DFT results

1. AlSb (aluminium antimonide): rSCAN unit cell volume 234.8 Å³, number of formula units Z 4
2. AlSc4N5 [I4/m]: DFT (PBEsol) cell volume V 212.9 Å³, number of formula units Z 2
3. CsCuTc$_2$O$_8$ [P$\bar{3}$, #147]: r2SCAN meta-GGA unit cell volume 211.3 Å³, number of atoms in the cell 12, volume per atom 17.61 Å³
4. Cs$_2$Mg$_2$PBi [P4mm, #99]: DFT-LDA unit cell volume 186.7 Å³, number of formula units Z 1